Computed values

compound & theory & remark & result \\
\hline
a-ITO (In:Sn = 52:48) & r2SCAN+rVV10 & a learned potential made the glass & mean Born effective charge (BEC) on indium atoms 3.34 e; mean Born effective charge (BEC) on oxygen atoms -2.11 e; mean Born effective charge (BEC) on tin atoms 4.05 e \\
a-Ge$_{16.7}$Si$_{16.7}$O$_{66.7}$ & r2SCAN+rVV10 & a learned potential made the glass & mean Born effective charge (BEC) on germanium atoms 3.23 e; mean Born effective charge (BEC) on oxygen atoms -1.62 e; mean Born effective charge (BEC) on silicon atoms 3.27 e \\
amorphous antimony-selenium (45 at.% Sb and 55 at.% Se) & r2SCAN+rVV10 & a learned potential made the glass & mean Born effective charge (BEC) on antimony atoms 2.73 e; mean Born effective charge (BEC) on selenium atoms -2.24 e \\
a-Nb$_{17.6}$Si$_{10.6}$Ti$_{2.1}$O$_{69.6}$ & r2SCAN+rVV10 & a learned potential made the glass & mean Born effective charge (BEC) on niobium atoms 5.74 e; mean Born effective charge (BEC) on oxygen atoms -2.18 e; mean Born effective charge (BEC) on silicon atoms 3.85 e; mean Born effective charge (BEC) on titanium atoms 4.64 e \\
amorphous Si55Mg45 oxide & r2SCAN+rVV10 & a learned potential made the glass & mean Born effective charge (BEC) on magnesium atoms 2.02 e; mean Born effective charge (BEC) on oxygen atoms -1.68 e; mean Born effective charge (BEC) on silicon atoms 3.08 e \\
a-Ta$_{23.3}$La$_{5.9}$Zn$_{1.9}$O$_{68.9}$ & r2SCAN+rVV10 & a learned potential made the glass & mean Born effective charge (BEC) on lanthanum atoms 4.44 e; mean Born effective charge (BEC) on oxygen atoms -2.41 e; mean Born effective charge (BEC) on tantalum atoms 5.87 e; mean Born effective charge (BEC) on zinc atoms 2.39 e \\
a-Hf$_{17.5}$Y$_{9.1}$La$_{6.6}$Al$_{3.3}$O$_{63.5}$ & r2SCAN+rVV10 & a learned potential made the glass & mean Born effective charge (BEC) on aluminum atoms 2.86 e; mean Born effective charge (BEC) on hafnium atoms 4.79 e; mean Born effective charge (BEC) on lanthanum atoms 4.18 e; mean Born effective charge (BEC) on oxygen atoms -2.45 e; mean Born effective charge (BEC) on yttrium atoms 3.84 e \\
amorphous Sb29Ge9Te62 & r2SCAN+rVV10 & a learned potential made the glass & mean Born effective charge (BEC) on germanium atoms 2.23 e; mean Born effective charge (BEC) on antimony atoms 3.32 e; mean Born effective charge (BEC) on tellurium atoms -1.87 e \\